Computed values

We ran HSE06 hybrid DFT on the 3C-SiC(111) C face with a mixed NC/P (2:1) termination at a strain of +3% and found that its ionisation potential is 10.3 eV and its electron affinity is 8.27 eV.
When hexagonal Li2O2 [P63/mmc] is calculated with optB86b-vdW, the energy of formation is -1.56 eV/atom. When it is measured, the formation enthalpy is -151.2 kcal/mol, or -1.639 eV/atom (298 K).
We ran r2SCAN meta-GGA on Nb2O4BrCl [Pmn21] and found that its density is 4.37 g/cm³, its energy above competing phases is 14 meV/atom and its cohesive energy is 5.77 eV/atom.
When antiperovskite AuORb3 [Pm-3m, cubic] is calculated with HSE06 hybrid DFT, the theoretical least direct gap is 1.08 eV.